First-principles data

## ordered Si0.5Ge0.5 in Pmm2
SevenNet-l3i5 (machine-learned potential) results
conventional cell volume: 263.6 Å³
number of atoms in the cell: 12

## beta-cristobalite-type germanium dioxide in I-42d
HSE results
volume of the conventional unit cell (Z = 4): 198.2 Å³

## Pu3KCs4O12 in I4/m
r²SCAN+U results
unit cell volume: 710.0 Å³
number of atoms in the cell: 40
volume per atom: 17.75 Å³

## ScAlTa2O8 in Imm2
GGA-PBE results
conventional cell volume (24 atoms): 273.2 Å³

## Sn2Y3Mg in P4/mmm
r²SCAN results
cell volume (Z = 1): 161.5 Å³
volume per atom: 26.91 Å³

## B2 ruthenium aluminide
WC results
unit cell volume: 26.48 Å³
number of atoms in the cell: 2

## MgO (magnesium oxide)
GGA-PBE results
unit cell volume (Z = 4): 77.01 Å³

## In2PbO4 in Pnma
r²SCAN results
cell volume V (Z = 4): 380.8 Å³
volume per atom: 13.60 Å³